First-principles data

Compound & Symmetry & Functional & Antimony 5s occupation number per atom & Barycentre of the filled part of the Sb 5s band referenced to the valence band edge Ev [eV] & Antimony 5p occupation number per atom & Sulfur 3p occupation number per atom & Barycentre of the filled part of the S 3p band referenced to the valence band edge Ev [eV] \\
\hline
Li3SbS4 & I-42m & DFT-r2SCAN & 1.3 & -9.99 & 2.4 & 4.9 & -1.31 \\